Calculated properties

[r2SCAN] YIrGa4 (Cmcm, No. 63): V_zz(Y) = 5.55 ×10²¹ V/m², yttrium electric field gradient (EFG) asymmetry parameter = 0.38
[r²SCAN+D3(BJ)+SOC] InGaS3 (Cmc2_1, No. 36): average volume per atom = 22 Å³/atom
[r²SCAN+rVV10] Ge25Se64Si11 glass (remark: a learned potential made the glass; its conductivities tend to be high): Cahill-Watson-Pohl minimum thermal conductivity at T = 300 K = 0.26 W/(m·K), glass-limit thermal conductivity from Cahill's formula for T ≫ Θ_D = 0.27 W/(m·K), longitudinal acoustic velocity = 2.27 km/s, shear sound velocity = 1.22 km/s
[r²SCAN+rVV10] Si0.6Al0.23Ca0.17OxNy glass (N/(N+O) = 0.59) (remark: a learned potential made the glass): c_v (harmonic, 100 K) = 0.215 kJ/(kg K), c_v (harmonic, 150 K) = 0.369 kJ/(kg K), c_v (harmonic, 200 K) = 0.505 kJ/(kg K), c_v (harmonic, 250 K) = 0.619 kJ/(kg K), c_v (harmonic, 300 K) = 0.714 kJ/(kg K), c_v (harmonic, 400 K) = 0.852 kJ/(kg K)
[r2SCAN] Ag2AuGa (P4/mmm, No. 123): G-modulus = 18.1 GPa, elastic modulus = 51.4 GPa, Poisson's ratio ν = 0.42, calculated density = 11.8 g/cm³, incompressibility K = 107 GPa, universal anisotropy index A^U = 6.3
[B3LYP] kyawthuite (BiSbO4): calculated smallest valence-to-conduction band separation at the same k-point = 4.24 eV
[r²SCAN+rVV10] SrLa2Te4 (Cmcm, No. 63): effective mass of electrons along the crystallographic a axis = 0.31 m_0, m_e* along b = 0.86 m_0, electron m* (∥ c) = 1.8 m_0
[r2SCAN] BaIrZnIn2 (P4/mmm, No. 123): net spin moment = 0.1 μ_B/atom
[PBEsol] Ge2Sn5C (Pmm2, No. 25): lowest optical phonon frequency at Γ (imaginary shown as negative) = 36.83 cm-1
[HSE06] AgSnSi2Te6 (C2/c): calculated band gap = 0.0 eV
[r2SCAN] Ni9Cu2Ag (C2/m): average volume per atom = 11 Å³/atom
[r2SCAN] Ca2CuAu4Si3 (P-4m2, No. 115): plasma frequency ω_p = 4.91 eV, root-mean-square Fermi velocity = 7.50 ×10⁵ m/s, product of electrical resistivity ρ and carrier mean free path λ = 15.8 ×10⁻¹⁶ Ω m², minimum plasma frequency = 3.87 eV, maximum plasma frequency = 5.36 eV, product of resistivity and electron mean free path along the most favourable axis = 13.3 ×10⁻¹⁶ Ω m²
[HSE06] ZrRu6P4 (P-6m2, No. 187), neutral V_Ru center (11-fold site), 33-atom cell, chemical potentials of the pure elements (remark: doubtful: it includes the strain energy of another functional's geometry): defect formation enthalpy ΔH_f = 2.1 eV
[PBEsol] Ag2CuTaTe4 (P-42m): B_0 = 26 GPa
[r2SCAN] ScTi2Sb (Cmcm, No. 63) (remark: metallic, and in good metals electrons carry most of the heat): bulk-to-shear modulus ratio = 2.05, longitudinal acoustic velocity = 5.45 km/s, transverse acoustic velocity = 2.97 km/s, average sound velocity = 3.31 km/s, T_Debye = 362 K, minimum lattice thermal conductivity κ_min = 0.85 W/(m·K)
[r2SCAN] V5Mo2 (C2/m, No. 12): C11 = 278 GPa, C12 = 207 GPa, C13 = 157 GPa, C22 = 274 GPa, C23 = 170 GPa, C33 = 311 GPa
[r²SCAN + SOC] SrCuPS4 (I-4, No. 82): magnitude of the valence-band spin splitting = 9 meV, energy separation of the spin-split conduction bands = 6 meV
[r2SCAN] crystalline W3TaC4 on top of ZrO2, interfacial oxygen 4.5 nm⁻² (remark: a learned potential made the glass): work function of the separated electrode = 5.281 eV
[r²SCAN with independent particles and HSE06's gap, where absorption reaches 1 per μm] MnScGaS4 (Pnma), gap: HSE06, wavelength: 589, thickness: 500: photon energy at which the absorption coefficient reaches 1 μm⁻¹ = 2.82 eV
[r²SCAN + SOC] BiInS2 (C2/m, No. 12), conduction-band electrons (remark: The undoped crystal's own electrons and holes change the coefficient by 10 μV/K or more up to 10²⁰ per cm³ at 300 K, up to 10²⁰ at 600 K and up to 10²¹ at 900 K, and the second set's often at heavier doping and lower temperature too. Those values, of which some even have their sign reversed, hang on the overlap, and on giving electrons and holes the same relaxation time. r2SCAN can close a real gap. HSE06 gives these bands no gap): S at carrier concentration 1e+18 cm⁻³ and T = 900 K = 13 uV/K, S at carrier concentration 1e+19 cm⁻³ and T = 900 K = 12 uV/K, S at carrier concentration 1e+20 cm⁻³ and T = 900 K = 0 uV/K, S at carrier concentration 1e+21 cm⁻³ and T = 900 K = -66 uV/K
[r²SCAN+rVV10] PdH2I4 (P-1, No. 2): enthalpy of formation = -0.1 eV atom⁻¹
[r²SCAN+U] Tl3NpI2Br6 (C2/m, No. 12): mean Bader charge on thallium atoms = 0.71 e, mean Bader charge on neptunium atoms = 2.17 e, mean Bader charge on iodine atoms = -0.36 e, mean Bader charge on bromine atoms = -0.59 e
[HISS] HfPd6Cd (P4/mmm, No. 123): calculated band gap = 0.0 eV
[r2SCAN] Ce2O3 (P-3m1): enthalpy of formation = -3.6 eV atom⁻¹ [expt.: formation enthalpy -430.9 kcal/mol (hexagonal, 298.15 K)]